{"compound": "NH4F", "space_group": "P63mc, no. 186", "method": "the Bethe-Salpeter equation for an X-ray absorption spectrum (on r2SCAN's bands)", "BSE-calculated cross-section σ at the first peak of the nitrogen K-edge NEXAFS spectrum [Mb]": 5.350}
{"compound": "Ag4TeSe3S4", "space_group": "P1, no. 1", "method": "r2SCAN meta-GGA", "cohesion energy [eV/atom]": 2.80}
{"compound": "rubidium sodium telluride (Rb3NaTe)", "space_group": "Pm-3m, no. 221", "method": "GGA-PBE", "magnetic moment [μB/atom]": 0.00}
{"compound": "Eu2CuZnSn2", "space_group": "P3m1", "method": "r2SCAN+rVV10", "magnetic moment [μB/atom]": 0.00}
{"compound": "Fe2Ga5", "space_group": "I4/mmm", "method": "r2SCAN meta-GGA", "magnetic moment [μB/atom]": 0.73}
{"compound": "Tl3AsTe3", "space_group": "P1", "method": "HSE06 hybrid DFT", "computed E_g^dir [eV]": 1.03}
{"compound": "Ta-Al compound Ta3Al5", "space_group": "P4/mmm, no. 123", "method": "PET-OMat-S (machine-learned potential)", "B_0 [GPa]": 140}
{"compound": "alpha-HgI2", "space_group": "P42/nmc, no. 137", "system": "biaxially strained by +1.2% in the (001) plane", "method": "PBE+D3(BJ)", "E_strain [meV atom⁻¹]": 0.650, "half-trace of the in-plane stress tensor (compression negative) [GPa]": 0.216}